r2SCAN+rVV10 run on GeS (No. 11) finished: mean distance from the Ge site to its 5 nearest neighbours = 2.765 Å